According to r2SCAN+rVV10, harmonic, NOCl (No. 14) has an ω_upper/ω_lower of the lowest phonon gap (r2SCAN, 1 if none) of 1.14, a ZPVE (r²SCAN) of 71.8 meV/atom and a harmonic vibrational entropy at 298 K from r2SCAN of 97.2 J/(mol K).
According to r2SCAN, harmonic, rock-salt ScSe (Fm-3m) (at: L) has an ω_upper/ω_lower of the lowest phonon gap (r2SCAN, 1 if none) of 1, a ZPVE (r²SCAN) of 28.6 meV/atom, a harmonic vibrational entropy at 298 K from r2SCAN of 70.6 J/(mol K) and an ω_min(L) from r2SCAN (negative if imaginary) of 38 1/cm.
According to r2SCAN, harmonic, TiO2 (No. 12) has an ω_upper/ω_lower of the lowest phonon gap (r2SCAN, 1 if none) of 1, a ZPVE (r²SCAN) of 73.8 meV/atom and a harmonic vibrational entropy at 298 K from r2SCAN of 50.4 J/(mol K). When TiO2 (rutile, P42/mnm) is measured, the standard entropy is 12 cal/(mol K) (298 K).
At the r2SCAN, harmonic level, CaTbScO4 (Pnma) shows an ω_upper/ω_lower of the lowest phonon gap (r2SCAN, 1 if none) of 1, a ZPVE (r²SCAN) of 60.8 meV/atom and a harmonic vibrational entropy at 298 K from r2SCAN of 135.1 J/(mol K).
At the r2SCAN+rVV10, harmonic level, W4Li2O8I3Br7 (No. 2) shows an ω_upper/ω_lower of the lowest phonon gap (r2SCAN, 1 if none) of 1.24, a ZPVE (r²SCAN) of 45.7 meV/atom and a harmonic vibrational entropy at 298 K from r2SCAN of 792 J/(mol K).
At the harmonic phonons (r2SCAN, with PBEsol's Born charges) level, Gd2Ba6Te3O18 (No. 139) shows an ω_upper/ω_lower of the lowest phonon gap (r2SCAN, 1 if none) of 1.03, a ZPVE (r²SCAN) of 56.2 meV/atom, a harmonic vibrational entropy at 298 K from r2SCAN of 737 J/(mol K) and a CV(298 K) from r2SCAN harmonic phonons of 586 J/(mol K).
According to r2SCAN, harmonic, NbSmB4 (No. 191) has an ω_upper/ω_lower of the lowest phonon gap (r2SCAN, 1 if none) of 1.56, a ZPVE (r²SCAN) of 85.2 meV/atom and a harmonic vibrational entropy at 298 K from r2SCAN of 84.0 J/(mol K).
According to r2SCAN, harmonic, AuYLaLiO6 (No. 4) (element: Au) has an ω_upper/ω_lower of the lowest phonon gap (r2SCAN, 1 if none) of 1.03, a ZPVE (r²SCAN) of 61.6 meV/atom, a harmonic vibrational entropy at 298 K from r2SCAN of 206 J/(mol K), an Au phonon band center from r2SCAN of 203 1/cm, a mean force constant of Au (r2SCAN) of 781 N/m and an RMS displacement of Au along one axis at 0 K (r2SCAN) of 0.0258 angstrom.
At the r2SCAN, harmonic level, hcp Au (P63/mmc) shows an ω_upper/ω_lower of the lowest phonon gap (r2SCAN, 1 if none) of 1, a ZPVE (r²SCAN) of 15.1 meV/atom and a harmonic vibrational entropy at 298 K from r2SCAN of 50.7 J/(mol K). In the lab, Au (Fm-3m) shows a standard entropy of 11 cal/(mol K) (298 K).
At the r2SCAN, harmonic level, BiAl(BO3)2 (R-3) shows an ω_upper/ω_lower of the lowest phonon gap (r2SCAN, 1 if none) of 1.1, a ZPVE (r²SCAN) of 100.0 meV/atom and a harmonic vibrational entropy at 298 K from r2SCAN of 151 J/(mol K).
According to r2SCAN, harmonic, SnPd4Sc2Ge (No. 123) has an ω_upper/ω_lower of the lowest phonon gap (r2SCAN, 1 if none) of 1.16, a ZPVE (r²SCAN) of 23.2 meV/atom and a harmonic vibrational entropy at 298 K from r2SCAN of 332.0 J/(mol K).
According to r2SCAN, harmonic, TiSc2N3 (No. 164) has an ω_upper/ω_lower of the lowest phonon gap (r2SCAN, 1 if none) of 1, a ZPVE (r²SCAN) of 73.0 meV/atom and a harmonic vibrational entropy at 298 K from r2SCAN of 87.0 J/(mol K).